Simulation summary

Compound  Space group  Functional  Wave-like tunneling fraction of the lattice thermal conductivity at room temperature from r2SCAN with van der Waals corrections [%]  Mean relative phonon linewidth at room temperature (dispersion-corrected r2SCAN) [%]
AgAl4K3O8  P2_1/c, #14  Boltzmann equation in r2SCAN+rVV10  49  3.4